- GaPS3Se (#1): r2SCAN electron Frohlich coupling 1.26, electron polaron binding 44 meV, electron polaron mass 1.2 m_e, hole Frohlich coupling 1.19, hole polaron binding 42 meV, hole polaron mass 1.1 m_e
- trirutile F6Li2Ti: r2SCAN electron Frohlich coupling 20.2, hole Frohlich coupling 8.11, mean longitudinal polar phonon 75 meV
- O12TeY6 (#148): r2SCAN electron Frohlich coupling 2.53, electron polaron binding 180 meV, electron polaron mass 1.5 m_e, hole Frohlich coupling 5.61, mean longitudinal polar phonon 69 meV
- BaSSrTe (#160): r2SCAN+rVV10 and r2SCAN electron Frohlich coupling 1.73, electron polaron binding 46 meV, electron polaron mass 0.58 m_e, hole Frohlich coupling 2.14, hole polaron binding 57 meV, hole polaron mass 1.1 m_e
- GaAlN2 (Pmc21): r2SCAN electron Frohlich coupling 0.591, electron polaron binding 60 meV, electron polaron mass 0.29 m_e, hole Frohlich coupling 1.60, hole polaron binding 164 meV, hole polaron mass 2.6 m_e
- anatase O2Ti: r2SCAN electron Frohlich coupling 1.51, electron polaron binding 149 meV, electron polaron mass 0.93 m_e, hole Frohlich coupling 2.33, hole polaron binding 236 meV, hole polaron mass 2.8 m_e
- B2O4Pd (#122): r2SCAN electron Frohlich coupling 1.11, electron polaron binding 133 meV, electron polaron mass 1.6 m_e, hole Frohlich coupling 2.02, mean longitudinal polar phonon 118 meV
- InRb3S3 (#12): r2SCAN+rVV10 and r2SCAN electron Frohlich coupling 2.22, electron polaron binding 54 meV, electron polaron mass 0.53 m_e, mean longitudinal polar phonon 23 meV
- B2O8Si2Sr (#62): r2SCAN electron Frohlich coupling 2.38, electron polaron binding 184 meV, electron polaron mass 0.84 m_e, hole Frohlich coupling 14.1, mean longitudinal polar phonon 75 meV
- double perovskite Ca2O6SbSc: r2SCAN electron Frohlich coupling 2.48, electron polaron binding 184 meV, electron polaron mass 1.3 m_e, mean longitudinal polar phonon 72 meV
- BaLaAgTe3 (P21/m): r2SCAN+rVV10 and r2SCAN electron Frohlich coupling 1.39, electron polaron binding 25 meV, electron polaron mass 0.62 m_e, hole Frohlich coupling 1.96, hole polaron binding 35 meV, hole polaron mass 1.3 m_e
- O3SbSm3 (#12): r2SCAN electron Frohlich coupling 1.86, electron polaron binding 78 meV, electron polaron mass 1.8 m_e, hole Frohlich coupling 1.30, hole polaron binding 55 meV, hole polaron mass 0.49 m_e
- GaH5Sr (#62): r2SCAN electron Frohlich coupling 2.48, electron polaron binding 160 meV, electron polaron mass 1.3 m_e, hole Frohlich coupling 5.53, mean longitudinal polar phonon 61 meV
- CFO3RbSr (#187): r2SCAN electron Frohlich coupling 4.33, electron polaron binding 176 meV, electron polaron mass 1.7 m_e, hole Frohlich coupling 9.68, mean longitudinal polar phonon 38 meV
- Zn3SeS2 (Cc): r2SCAN electron Frohlich coupling 0.479, electron polaron binding 18 meV, electron polaron mass 0.19 m_e, hole Frohlich coupling 0.996, hole polaron binding 39 meV, mean longitudinal polar phonon 38 meV
- Ag2MgS4Si (#82): r2SCAN electron Frohlich coupling 0.588, electron polaron binding 24 meV, electron polaron mass 0.28 m_e, hole Frohlich coupling 1.28, hole polaron binding 52 meV, hole polaron mass 1.5 m_e
- B3Ca5FO9 (#8): r2SCAN electron Frohlich coupling 3.48, electron polaron binding 194 meV, electron polaron mass 1.3 m_e, hole Frohlich coupling 8.86, mean longitudinal polar phonon 53 meV
- CuMgRhF6 (P42nm): r2SCAN electron Frohlich coupling 1.51, electron polaron binding 61 meV, electron polaron mass 4.0 m_e, mean longitudinal polar phonon 39 meV
- Ga2SSe2 (#9): r2SCAN electron Frohlich coupling 0.603, electron polaron binding 17 meV, electron polaron mass 0.23 m_e, hole Frohlich coupling 1.33, hole polaron binding 39 meV, hole polaron mass 1.4 m_e
- AlCdCl4 (#2): r2SCAN+rVV10 and r2SCAN electron Frohlich coupling 3.54, electron polaron binding 81 meV, electron polaron mass 1.7 m_e, mean longitudinal polar phonon 22 meV
- BiCuPtS3 (#19): r2SCAN electron Frohlich coupling 0.445, electron polaron binding 6.3 meV, electron polaron mass 0.40 m_e, mean longitudinal polar phonon 14 meV
- olivine-type Ca2GeO4: r2SCAN electron Frohlich coupling 2.05, electron polaron binding 139 meV, electron polaron mass 0.70 m_e, hole Frohlich coupling 7.03, mean longitudinal polar phonon 66 meV
- hexagonal In2S4Zn (#164): r2SCAN+rVV10 and r2SCAN electron Frohlich coupling 0.671, electron polaron binding 22 meV, electron polaron mass 0.25 m_e
- phoenicochroite (CrO5Pb2): r2SCAN electron Frohlich coupling 4.58, electron polaron binding 158 meV, hole Frohlich coupling 5.75, mean longitudinal polar phonon 32 meV